Task: estimate the r2SCAN+rVV10 result for Cs4AgBr3 (Cmmm).
Answer: cell volume V 770.6 Å³ and number of formula units Z 2

Q: What does optB86b-vdW give for Al2Ni (Fm-3m)?
A: The unit cell volume (12 atoms) is 181.1 Å³.

Task: estimate the vdW-DF-cx result for Heusler Rh<sub>2</sub>MnGe.
Answer: volume of the unit cell (Z = 4) 215.2 Å³

Task: estimate the rev-vdW-DF2 result for AuSe<sub>6</sub>Br<sub>2</sub> (P-1, no. 2).
Answer: volume of the conventional unit cell 238.3 Å³ and number of formula units Z 1

Q: What does HSE12s+SOC give for PdSn<sub>6</sub> (P4/mmm, no. 123)?
A: The cell volume V is 177.4 Å³, the number of formula units Z is 1 and the volume per atom is 25.35 Å³.

Q: What does DFT-PBEsol give for In<sub>3</sub>GaP<sub>4</sub> (P-43m, no. 215)?
A: The unit cell volume is 192.1 Å³, the number of formula units Z is 1 and the volume per atom is 24.01 Å³.

Q: What does DFT (LDA) give for Cs<sub>2</sub>PdAgF<sub>6</sub> (Fm-3m, no. 225)?
A: The unit-cell volume (40 atoms) is 635.2 Å³ and the volume per atom is 15.88 Å³.

Q: What does hybrid DFT (HSE06) give for Nb<sub>4</sub>Co<sub>3</sub>Ni<sub>3</sub>Cu<sub>2</sub> (Pm, no. 6)?
A: The unit cell volume is 152.9 Å³ and the number of atoms in the cell is 12.

Q: What does vdW-DF3-opt2 give for ScNbCN (P-6m2, no. 187)?
A: The unit cell volume is 89.72 Å³ and the number of atoms in the cell is 8.

Q: What does DFT (r2SCAN) give for Ag<sub>3</sub>NbO<sub>4</sub> (Imm2, no. 44) (remark: doubtful: it relaxed to a cell whose proportions differ from the given one's by over 8%)?
A: The unit cell volume is 270.3 Å³ and the number of formula units Z is 2.

Q: What does vdW-DF2 give for KGaGeS4 (I-4)?
A: The cell volume is 389.3 Å³ and the number of formula units Z is 2.

Q: What does DFT-PBEsol give for scacchite (MnCl<sub>2</sub>)?
A: The unit cell volume (hexagonal axes) is 212.0 Å³ and the number of formula units Z is 3.

Q: What does PET-MAD-S 1.6 (machine-learned potential) give for marcasite-type OsP<sub>2</sub> (Pnnm, no. 58)?
A: The unit cell volume is 88.23 Å³, the number of formula units Z is 2 and the volume per atom is 14.71 Å³.

Task: estimate the DFT (r2SCAN) result for IrSi2 (Fm-3m).
Answer: unit cell volume (12 atoms) 183.2 Å³

Task: estimate the r2SCAN+U result for Cs<sub>9</sub>K<sub>3</sub>Mn<sub>2</sub>W<sub>4</sub>O<sub>24</sub> (P-3m1, no. 164).
Answer: conventional cell volume 899.2 Å³ and number of atoms in the cell 42

Task: estimate the r2SCAN+D3(BJ) result for HfPt2S6 (P-31m).
Answer: cell volume (Z = 1) 186.7 Å³ and volume per atom 20.74 Å³